Simulation summary

LDA predicts that Mg₄AgCu in I422 has a unit-cell volume (12 atoms) of 214.5 Å³.
PBEsol gives KCoSe₂ in C2/c (remark: not the ground state) a unit cell volume of 382.2 Å³, a number of atoms in the cell of 16 and a volume per atom of 23.89 Å³.
PET-MAD-S 1.6 (machine-learned potential) predicts that Ba3Al2Ge2 in Immm has a unit cell volume (Z = 2) of 447.2 Å³ and a volume per atom of 31.95 Å³.
MS1 predicts that Sc₅RuAg₄ in P4/mmm has a volume of the conventional unit cell of 192.2 Å³ and a number of formula units Z of 1.